Simulation summary

LaNb(PO$_{4}$)$_{2}$(SO$_{4}$) [#9]
functional: r2SCAN
mean Bader basin volume (La): 20.2 Å³
mean Bader basin volume (Nb): 9.2 Å³
mean Bader basin volume (P): 2.8 Å³
mean Bader basin volume (S): 3.4 Å³
mean Bader basin volume (O): 16.9 Å³

Hg5S2Se3 [R3m]
functional: r2SCAN
lowest optical phonon at the zone centre (negative if imaginary): 16.22 cm⁻¹